Simulation summary

r2SCAN run on HgMgSi2P4 [I-4] finished: highest phonon frequency = 507 cm-1, highest longitudinal phonon frequency at gamma = 507 cm-1, mean phonon frequency = 276 cm-1, Debye temperature of the mean phonon frequency = 529 K, widest phonon gap = 47 cm-1, zero point energy = 51.3 meV/atom
r2SCAN run on Al9Cu3Mg [C2/m] finished: width of hyperbolic range = 0.00 eV, mean interband ε2 from 800 to 2500 nm = 101
r2SCAN+rVV10 run on C14H12CdN4OS2 [C2/c] finished: volume = 11.0 Å³/atom
r2SCAN run on IrRuP [F-43m] finished: states at the Fermi level = 0.81 per eV per atom
r2SCAN+rVV10 run on AuRbS [Cmcm] finished: quadrupole coupling size (S) = 20.3 MHz, highest NQR line (S) = 10.2 MHz
r2SCAN run on ZrRh2Zn [P4/mmm] finished: electrons per atom (filled shells, Zr 4d) = 3.0, band centre from the Fermi level (filled shells, Zr 4d) = -3.55 eV, electrons per atom (filled shells, Rh 4d) = 8.5, band centre from the Fermi level (filled shells, Rh 4d) = -3.08 eV, electrons per atom (filled shells, Zn 3d) = 9.9, band centre from the Fermi level (filled shells, Zn 3d) = -7.54 eV
r2SCAN run on SrSi2O5 [Cmce], (112) surface, terminated by a half layer of O, with SiO2 beneath, from the bulk band edges finished: surface ionization energy = 6.61 eV
r2SCAN run on AlB2-type Ga2Ba [P6/mmm] finished: plasma frequency = 2.97 eV, rms Fermi velocity = 3.98 ×10⁵ m/s, resistivity times mean free path = 26.0 ×10⁻¹⁶ Ω m², lowest plasma frequency = 1.72 eV, highest plasma frequency = 3.43 eV, resistivity times mean free path along best axis = 19.8 ×10⁻¹⁶ Ω m²
PBEsol run on BaHfSb2O8 [C2/m], on the lattice of BaHfAs2O8 (remark: doubtful) finished: hole mass (harmonic mean over directions) = 1.420 m_e
r2SCAN+U run on BaFe2P2O8 [P1], at 600 K finished: median free path (heat carriers) = 4.7 nm, median speed (heat carriers) = 2.6 km/s, median lifetime (heat carriers) = 1.9 ps
r2SCAN run on Np3MgNa4N8 [R-3m] finished: field gradient Vzz (Mg) = 1.12 ×10²¹ V/m², field gradient's asymmetry (Mg) = 0.00, quadrupole coupling size (Mg) = 5.38 MHz, highest NQR line (Mg) = 1.61 MHz
r2SCAN run on FeS [P6_3/mmc], on the lattice of VS finished: net magnetic moment = 1.71 μB/atom
AM05 run on Sc2GeSe [P6_3/mmc], on the lattice of Sc2GeTe finished: density of states within about 0.2 eV of the Fermi level = 0.214 states/eV per atom
r2SCAN with HSE06 band edges run on CrHf on amorphous SiO2 (remark: a learned potential made the glass; doubtful) finished: hole barrier = 5.58 eV
r2SCAN with HSE06 band edges run on MgAg2GeS4 [I-4], V_S center, in the growth that favours it most (remark: further charges may be stable) finished: formation energy with Fermi level at valence band top (charge +2) = 0.37 eV, formation energy with Fermi level at valence band top (charge +1) = 1.36 eV, formation energy with Fermi level at valence band top (charge 0) = 1.83 eV
r2SCAN run on Co2As [Amm2] finished: states at the Fermi level = 0.60 per eV per atom